## CdZn4Se4Te [R3m]
BEEF-vdW results
unit cell volume (hexagonal axes): 793.9 Å³
number of formula units Z: 3

## Cu6LuS8 [Fm-3m, #225]
PBEsol results
unit cell volume (Z = 4): 1301 Å³

## OsTl2Na3O6 [C2/m, #12]
r²SCAN results
unit cell volume: 339.4 Å³
number of atoms in the cell: 24
volume per atom: 14.14 Å³

## ZrLa2O2 [I4/mmm, #139]
HSE06 results
unit cell volume: 262.1 Å³
number of formula units Z: 2
volume per atom: 26.21 Å³

## Cd2CeI8 [C2/m, #12]
r2SCAN+rVV10 results
unit cell volume: 921.6 Å³
number of atoms in the cell: 22
volume per atom: 41.89 Å³

## GaNiTi4C2 [P-6m2, #187]
r²SCAN results
unit cell volume: 103.0 Å³
number of formula units Z: 1

## AlAuF6 [R-3, #148]
r²SCAN results
unit cell volume (hexagonal axes, 24 atoms): 289.8 Å³

## Cs2AgGaBr4Cl2 [I4/mmm]
r2SCAN+rVV10 results
unit cell volume: 589.8 Å³
number of formula units Z: 2
volume per atom: 29.49 Å³

## V2Nb [Fd-3m, #227]
r²SCAN results
unit cell volume (24 atoms): 362.2 Å³

## Al16Pt7Li6 [Fm-3m, #225]
PBEsol results
unit cell volume: 1803 Å³
number of formula units Z: 4

## GeH3BCl5NSi [P21/m, #11]
CHGNet 0.3.0+D3(BJ) (machine-learned potential) results
unit cell volume: 473.6 Å³
number of atoms in the cell: 24

## MnWTi [I4mm, #107]
PBEsol results
unit cell volume (6 atoms): 82.53 Å³